First-principles data

[r²SCAN] hexagonal GeO2, vacancy–H defect pair (V_Ge–H_i) (remark: v_Ge–H_i(+1) can rearrange into a lower defect; v_Ge–H_i can rearrange into a lower defect; v_Ge can rearrange into a lower defect): binding energy (positive if they attract) (v_Ge(0) + H_i(+1) → v_Ge–H_i(+1)) = 1.55 eV
[r²SCAN] monoclinic HfO2 (P21/c), La on Hf's site next to interstitial Li (remark: some electrons of La_Hf–Li_i(-1) may be the host's own): binding energy (positive if they attract) (La_Hf(-1) + Li_i(0) → La_Hf–Li_i(-1)) = 0.17 eV
[HSE] diamond cubic Si (Fd-3m), P on Si's site next to P on Si's site: binding energy (positive if they attract) (P_Si(+1) + P_Si(+1) → P_Si–P_Si(+2)) = -0.90 eV, binding energy (positive if they attract) (P_Si(+1) + P_Si(+1) + e⁻ → P_Si–P_Si(+1)) = -0.18 eV, binding energy (positive if they attract) (P_Si(+1) + P_Si(+1) + 2 e⁻ → P_Si–P_Si(0)) = 0.30 eV
[r²SCAN] sinoite (Si2N2O), Al–vacancy defect pair (Al_Si–V_N) (remark: Al_Si–v_N can rearrange into a lower defect; v_N(0) can rearrange into a lower defect; v_N can rearrange into a lower defect): binding energy (positive if they attract) (Al_Si(-1) + v_N(0) → Al_Si–v_N(-1)) = 0.52 eV